{"formula": "In5AgSe4S4", "sg": "P-42m", "case": "600 K", "xc": "r2SCAN+rVV10", "lattice thermal conductivity within one 100 nm grain (a) [W/(m K)]": 0.86, "lattice thermal conductivity within one 100 nm grain (b) [W/(m K)]": 0.86, "lattice thermal conductivity within one 100 nm grain (c) [W/(m K)]": 0.35}
{"formula": "CdCeCsSe3", "sg": "Cmcm", "case": "300 K", "xc": "r2SCAN+rVV10", "lattice thermal conductivity within one 100 nm grain (a) [W/(m K)]": 1.4, "lattice thermal conductivity within one 100 nm grain (b) [W/(m K)]": 0.42, "lattice thermal conductivity within one 100 nm grain (c) [W/(m K)]": 0.94}
{"formula": "Bi2CuIrO8", "sg": "Cmmm", "case": "at 600 K", "xc": "r2SCAN", "remark": "metallic, and in good metals electrons carry most of the heat; the lattice part leaves out scattering by electrons, so may be too high", "lattice thermal conductivity within one 100 nm grain (a) [W/(m K)]": 2.7, "lattice thermal conductivity within one 100 nm grain (b) [W/(m K)]": 2.8, "lattice thermal conductivity within one 100 nm grain (c) [W/(m K)]": 2.4}
{"formula": "Ca2MgFeC4O12", "sg": "P-1", "case": "300 K", "xc": "r2SCAN+U", "lattice thermal conductivity within one 100 nm grain (a) [W/(m K)]": 3.7, "lattice thermal conductivity within one 100 nm grain (b) [W/(m K)]": 3.1, "lattice thermal conductivity within one 100 nm grain (c) [W/(m K)]": 3.2}
{"formula": "tantalum pentoxide (Ta2O5)", "sg": "Pmmn", "case": "600 K", "xc": "r2SCAN", "lattice thermal conductivity within one 100 nm grain (a) [W/(m K)]": 4.2, "lattice thermal conductivity within one 100 nm grain (b) [W/(m K)]": 2.5, "lattice thermal conductivity within one 100 nm grain (c) [W/(m K)]": 8.0}
{"formula": "Tb2GeB2O8", "sg": "Pbcn", "case": "600 K", "xc": "r2SCAN", "lattice thermal conductivity within one 100 nm grain (a) [W/(m K)]": 2.7, "lattice thermal conductivity within one 100 nm grain (b) [W/(m K)]": 3.2, "lattice thermal conductivity within one 100 nm grain (c) [W/(m K)]": 1.9}
{"formula": "BaMgAsF", "sg": "P4/nmm", "case": "at 300 K", "xc": "r2SCAN", "lattice thermal conductivity within one 100 nm grain (a) [W/(m K)]": 4.7, "lattice thermal conductivity within one 100 nm grain (b) [W/(m K)]": 4.7, "lattice thermal conductivity within one 100 nm grain (c) [W/(m K)]": 1.2}
{"formula": "high-pressure uranium trioxide", "case": "300 K", "xc": "r2SCAN", "lattice thermal conductivity within one 100 nm grain (a) [W/(m K)]": 2.9, "lattice thermal conductivity within one 100 nm grain (b) [W/(m K)]": 3.1, "lattice thermal conductivity within one 100 nm grain (c) [W/(m K)]": 2.2}
{"formula": "MgBeTe2", "sg": "Pmn21", "case": "at 300 K", "xc": "r2SCAN+rVV10", "lattice thermal conductivity within one 100 nm grain (a) [W/(m K)]": 8.2, "lattice thermal conductivity within one 100 nm grain (b) [W/(m K)]": 5.6, "lattice thermal conductivity within one 100 nm grain (c) [W/(m K)]": 5.7}
{"formula": "Tm2OS2", "sg": "P2_1/c", "case": "600 K", "xc": "r2SCAN", "lattice thermal conductivity within one 100 nm grain (a) [W/(m K)]": 1.4, "lattice thermal conductivity within one 100 nm grain (b) [W/(m K)]": 1.8, "lattice thermal conductivity within one 100 nm grain (c) [W/(m K)]": 1.6}
{"formula": "SnMgCa", "sg": "P4/nmm", "case": "600 K", "xc": "r2SCAN", "lattice thermal conductivity within one 100 nm grain (a) [W/(m K)]": 1.8, "lattice thermal conductivity within one 100 nm grain (b) [W/(m K)]": 1.8, "lattice thermal conductivity within one 100 nm grain (c) [W/(m K)]": 1.3}
{"formula": "BaFe4O7", "sg": "P63/m", "case": "at 600 K", "xc": "r2SCAN+U", "lattice thermal conductivity within one 100 nm grain (a) [W/(m K)]": 2.0, "lattice thermal conductivity within one 100 nm grain (b) [W/(m K)]": 2.0, "lattice thermal conductivity within one 100 nm grain (c) [W/(m K)]": 1.6}
{"formula": "apatite-type Os3Ba5O15Cl", "case": "300 K", "xc": "r2SCAN", "lattice thermal conductivity within one 100 nm grain (a) [W/(m K)]": 0.67, "lattice thermal conductivity within one 100 nm grain (b) [W/(m K)]": 0.67, "lattice thermal conductivity within one 100 nm grain (c) [W/(m K)]": 0.92}
{"formula": "indium manganite (MnInO3)", "sg": "P6_3cm", "case": "300 K", "xc": "r2SCAN+U", "lattice thermal conductivity within one 100 nm grain (a) [W/(m K)]": 3.6, "lattice thermal conductivity within one 100 nm grain (b) [W/(m K)]": 3.6, "lattice thermal conductivity within one 100 nm grain (c) [W/(m K)]": 4.8}
{"formula": "AlSe", "sg": "P63/mmc", "case": "at 600 K", "xc": "r2SCAN+rVV10", "lattice thermal conductivity within one 100 nm grain (a) [W/(m K)]": 9.9, "lattice thermal conductivity within one 100 nm grain (b) [W/(m K)]": 9.9, "lattice thermal conductivity within one 100 nm grain (c) [W/(m K)]": 0.59}
{"formula": "Fe2RaSe4", "sg": "I4/m", "case": "300 K", "xc": "r2SCAN+rVV10", "lattice thermal conductivity within one 100 nm grain (a) [W/(m K)]": 0.58, "lattice thermal conductivity within one 100 nm grain (b) [W/(m K)]": 0.58, "lattice thermal conductivity within one 100 nm grain (c) [W/(m K)]": 2.3}
{"formula": "Pd2La2O5", "sg": "P4_2/m", "case": "300 K", "xc": "r2SCAN", "lattice thermal conductivity within one 100 nm grain (a) [W/(m K)]": 4.1, "lattice thermal conductivity within one 100 nm grain (b) [W/(m K)]": 4.1, "lattice thermal conductivity within one 100 nm grain (c) [W/(m K)]": 6.3}
{"formula": "Ba2TeF2", "sg": "I4/mmm", "case": "300 K", "xc": "r2SCAN+rVV10", "lattice thermal conductivity within one 100 nm grain (a) [W/(m K)]": 3.5, "lattice thermal conductivity within one 100 nm grain (b) [W/(m K)]": 3.5, "lattice thermal conductivity within one 100 nm grain (c) [W/(m K)]": 1.7}
{"formula": "PtCuBi2O6", "sg": "P2_1/c", "case": "600 K", "xc": "r2SCAN", "lattice thermal conductivity within one 100 nm grain (a) [W/(m K)]": 2.9, "lattice thermal conductivity within one 100 nm grain (b) [W/(m K)]": 2.2, "lattice thermal conductivity within one 100 nm grain (c) [W/(m K)]": 2.0}
{"formula": "RuZnLaSrO6", "sg": "Pc", "case": "600 K", "xc": "r2SCAN", "lattice thermal conductivity within one 100 nm grain (a) [W/(m K)]": 1.6, "lattice thermal conductivity within one 100 nm grain (b) [W/(m K)]": 1.5, "lattice thermal conductivity within one 100 nm grain (c) [W/(m K)]": 1.7}
{"formula": "PdRuZr2Sb2", "sg": "I-42d", "case": "600 K", "xc": "r2SCAN", "lattice thermal conductivity within one 100 nm grain (a) [W/(m K)]": 4.7, "lattice thermal conductivity within one 100 nm grain (b) [W/(m K)]": 4.7, "lattice thermal conductivity within one 100 nm grain (c) [W/(m K)]": 4.6}
{"formula": "strontium orthostannate (Sr2SnO4)", "sg": "Pbam", "case": "300 K", "xc": "r2SCAN", "lattice thermal conductivity within one 100 nm grain (a) [W/(m K)]": 4.2, "lattice thermal conductivity within one 100 nm grain (b) [W/(m K)]": 4.7, "lattice thermal conductivity within one 100 nm grain (c) [W/(m K)]": 7.5}
{"formula": "Nb2FePtSn2", "sg": "I-42d", "case": "at 300 K", "xc": "r2SCAN", "lattice thermal conductivity within one 100 nm grain (a) [W/(m K)]": 5.5, "lattice thermal conductivity within one 100 nm grain (b) [W/(m K)]": 5.5, "lattice thermal conductivity within one 100 nm grain (c) [W/(m K)]": 5.0}
{"formula": "lanthanum zirconate (La2Zr2O7)", "sg": "C2/m", "case": "300 K", "xc": "r2SCAN", "lattice thermal conductivity within one 100 nm grain (a) [W/(m K)]": 3.9, "lattice thermal conductivity within one 100 nm grain (b) [W/(m K)]": 3.1, "lattice thermal conductivity within one 100 nm grain (c) [W/(m K)]": 3.4}
{"formula": "Hf2Te", "sg": "C2/m", "case": "600 K", "xc": "r2SCAN", "remark": "metallic, and in good metals electrons carry most of the heat; by r2SCAN, their part is 6.3 W/(m K) at 300 K; the lattice part leaves out scattering by electrons, so may be too high", "lattice thermal conductivity within one 100 nm grain (a) [W/(m K)]": 1.1, "lattice thermal conductivity within one 100 nm grain (b) [W/(m K)]": 1.7, "lattice thermal conductivity within one 100 nm grain (c) [W/(m K)]": 1.2}
{"formula": "Li4FeSbO6", "sg": "C2", "case": "at 300 K", "xc": "r2SCAN+U", "lattice thermal conductivity within one 100 nm grain (a) [W/(m K)]": 2.5, "lattice thermal conductivity within one 100 nm grain (b) [W/(m K)]": 2.2, "lattice thermal conductivity within one 100 nm grain (c) [W/(m K)]": 1.9}
{"formula": "NiCa2TeO6", "sg": "P2_1/c", "case": "600 K", "xc": "r2SCAN+U", "lattice thermal conductivity within one 100 nm grain (a) [W/(m K)]": 2.5, "lattice thermal conductivity within one 100 nm grain (b) [W/(m K)]": 2.4, "lattice thermal conductivity within one 100 nm grain (c) [W/(m K)]": 2.6}
{"formula": "AlGaSe3", "sg": "Cc", "case": "300 K", "xc": "r2SCAN+rVV10", "lattice thermal conductivity within one 100 nm grain (a) [W/(m K)]": 3.4, "lattice thermal conductivity within one 100 nm grain (b) [W/(m K)]": 2.6, "lattice thermal conductivity within one 100 nm grain (c) [W/(m K)]": 4.0}
{"formula": "double perovskite OsInCa2O6", "case": "300 K", "xc": "r2SCAN", "lattice thermal conductivity within one 100 nm grain (a) [W/(m K)]": 3.7, "lattice thermal conductivity within one 100 nm grain (b) [W/(m K)]": 3.8, "lattice thermal conductivity within one 100 nm grain (c) [W/(m K)]": 3.7}
{"formula": "InBiBa2S5", "sg": "Cmc2_1", "case": "300 K", "xc": "r2SCAN+rVV10", "lattice thermal conductivity within one 100 nm grain (a) [W/(m K)]": 2.2, "lattice thermal conductivity within one 100 nm grain (b) [W/(m K)]": 0.69, "lattice thermal conductivity within one 100 nm grain (c) [W/(m K)]": 0.83}
{"formula": "NiSnO3", "sg": "R-3", "case": "at 300 K", "xc": "r2SCAN+U", "lattice thermal conductivity within one 100 nm grain (a) [W/(m K)]": 6.9, "lattice thermal conductivity within one 100 nm grain (b) [W/(m K)]": 6.9, "lattice thermal conductivity within one 100 nm grain (c) [W/(m K)]": 6.6}
{"formula": "Hf2MnBa3O9", "sg": "P-3m1", "case": "600 K", "xc": "r2SCAN+U", "lattice thermal conductivity within one 100 nm grain (a) [W/(m K)]": 3.1, "lattice thermal conductivity within one 100 nm grain (b) [W/(m K)]": 3.1, "lattice thermal conductivity within one 100 nm grain (c) [W/(m K)]": 3.0}